Calculated properties

formula	space group	method	elastic constant C<sub>13</sub> [GPa]	elastic constant C<sub>33</sub> [GPa]	elastic constant C<sub>44</sub> [GPa]	VRH Poisson's ratio	longitudinal wave speed c<sub>L</sub> in a polycrystal [km s⁻¹]	polycrystalline transverse sound velocity [km s⁻¹]
Mg<sub>2</sub>CuScS<sub>4</sub>	I-42m, no. 121	r2SCAN	59.71	83.87	27.97	0.370	5.796	2.630
BeGeN2	I-42d	PBEsol	139.5	343.1	196.0	0.210	8.939	5.416